First-principles data

According to DFT (r2SCAN), orthorhombic Y2Cu2Sn3 (Cmcm) has a V/N of 21.9 A^3/atom.
At the DFT (r2SCAN) level, monoclinic Sc3TeSe (P21/m) shows an electric field gradient (EFG) V_zz at tellurium nuclei of 13.1 ×10²¹ V/m², a Te-site field-gradient asymmetry parameter of 0.02, an electric field gradient (EFG) V_zz at selenium nuclei of 4.90 ×10²¹ V/m² and a Se-site field-gradient asymmetry parameter of 0.39.
According to r²SCAN+rVV10 with HSE06 band edges, a tetragonal TlInTe2(100)/monoclinic La2Si2O7(100) junction has a VBO (TlInTe2 relative to La2Si2O7) of 1.83 eV and a CBO (TlInTe2 relative to La2Si2O7) of -4.20 eV.
At the DFT (r2SCAN) level, orthorhombic Pm2UO6 (Immm) shows an electric field gradient (EFG) V_zz at uranium nuclei of -13.3 ×10²¹ V/m² and a U-site field-gradient asymmetry parameter of 0.64.
According to hybrid DFT (HSE06), C15H20Cl2NRh (P21/m) has a theoretical bandgap of 3.77 eV.
At the DFT (r2SCAN) level, MgCrO4 (Cmcm) shows an ε_s of 7.4.
According to r²SCAN+rVV10, orthorhombic NbB(111) on cubic Th3P4(110) (remark: this method failed a lab check: work of separation) has a work of separation (WoS) of 2.51 J/m2.
According to a dielectric-dependent hybrid with spin–orbit coupling, K0.5Na0.5Ta0.25Sb0.75O3/KSbO3, (001) orientation, at the in-plane lattice constant of K0.5Na0.5Ta0.25Sb0.75O3 (remark: this method failed a lab check: barrier for electrons) has a CBO (KSbO3 relative to K0.5Na0.5Ta0.25Sb0.75O3) of -2.353 eV.